Computed values

Calculations on hexagonal MgCu₂ (space group P6/mmm) with PBEsol yield a theoretical density of 6.042 g/cm³, an average nearest-neighbour interatomic distance of 2.524 angstrom, an a-axis lattice constant of 4.202 angstrom, a unit-cell parameter c of 2.721 angstrom and a mean bond length between the Mg site and its 12 nearest neighbours of 2.771 angstrom. Experimentally, MgCu2 (Fd-3m) has a density of 5.7924 g/cm³ (single crystal, 200 K).

Calculations on Lu2Os (space group I4/mcm) with PBE yield a theoretical density of 13.07 g/cm³, a cohesive energy (E_coh) of 5.87 eV atom⁻¹ and a density of states at the Fermi level of 0.59 per eV per atom.

With r²SCAN, we obtain for KAg2AuO2 (space group Ibam) a theoretical density of 7.48 g/cm³, an energy relative to the most stable decomposition products of 101 meV atom⁻¹ and a cohesive energy (E_coh) of 3.12 eV atom⁻¹.

With r²SCAN, we obtain for monoclinic Sr₅Au₄ (space group P2₁/c) a theoretical density of 7.20 g/cm³, an energy relative to the most stable decomposition products of -1 meV atom⁻¹, a cohesive energy (E_coh) of 3.27 eV atom⁻¹ and a density of states at the Fermi level of 0.52 per eV per atom.

Calculations on rhombohedral Li₄Ni₃ScO₈ (space group R-3m) with r²SCAN yield a theoretical density of 4.49 g/cm³, an energy relative to the most stable decomposition products of 54 meV atom⁻¹ and a cohesive energy (E_coh) of 4.86 eV atom⁻¹.

With r²SCAN+U, we obtain for Mn2FeReO6 (space group P21/c) a theoretical density of 6.90 g/cm³ and an energy relative to the most stable decomposition products of 55 meV atom⁻¹.

Calculations on trigonal Na₂V₂B₂O₉ (space group P-3) with r²SCAN yield a theoretical density of 2.82 g/cm³, an energy relative to the most stable decomposition products of 118 meV atom⁻¹ and a cohesive energy (E_coh) of 5.70 eV atom⁻¹.

With r²SCAN+rVV10, we obtain for tetragonal Li₂ZnS₂ (space group P-4m2) a theoretical density of 2.72 g/cm³ and a cohesive energy (E_coh) of 3.47 eV atom⁻¹.

With r²SCAN, we obtain for monoclinic NdPdAg₄As₂ (space group P2₁/m) (non-spin-polarized) a theoretical density of 9.00 g/cm³ and a density of states at the Fermi level of 0.36 per eV per atom.

With r²SCAN+rVV10, we obtain for TlSnF3 (space group R-3) a theoretical density of 6.44 g/cm³, an energy relative to the most stable decomposition products of 19 meV atom⁻¹ and a cohesive energy (E_coh) of 3.93 eV atom⁻¹.

Calculations on hexagonal Cs₃AuO (caesium auride oxide) (space group P6₃/mmc) with r²SCAN+rVV10 yield a theoretical density of 5.71 g/cm³, an energy relative to the most stable decomposition products of -16 meV atom⁻¹ and a cohesive energy (E_coh) of 2.67 eV atom⁻¹.

Calculations on monoclinic CoMnO(PO₄) (space group C2/c) with r²SCAN yield a theoretical density of 4.25 g/cm³, an energy relative to the most stable decomposition products of 2 meV atom⁻¹ and a cohesive energy (E_coh) of 5.24 eV atom⁻¹.

With r²SCAN+rVV10, we obtain for hexagonal SnGeSeS (space group P6₃mc) a theoretical density of 4.93 g/cm³, an energy relative to the most stable decomposition products of 104 meV atom⁻¹, a cohesive energy (E_coh) of 3.61 eV atom⁻¹ and a density of states at the Fermi level of 0.06 per eV per atom.

Calculations on tetragonal CaPtAs (space group I4₁md) with r²SCAN yield a theoretical density of 8.00 g/cm³, an energy relative to the most stable decomposition products of 7 meV atom⁻¹, a cohesive energy (E_coh) of 4.69 eV atom⁻¹ and a density of states at the Fermi level of 0.35 per eV per atom.

With r²SCAN, we obtain for rhombohedral YSn₃As₄ (space group R-3m) a theoretical density of 6.36 g/cm³, an energy relative to the most stable decomposition products of 117 meV atom⁻¹, a cohesive energy (E_coh) of 3.57 eV atom⁻¹ and a density of states at the Fermi level of 0.44 per eV per atom.

With r²SCAN, we obtain for hexagonal TcO₃ (technetium(VI) oxide) (space group P6/mmm) a theoretical density of 4.24 g/cm³, an energy relative to the most stable decomposition products of 65 meV atom⁻¹, a cohesive energy (E_coh) of 5.09 eV atom⁻¹ and a density of states at the Fermi level of 0.49 per eV per atom.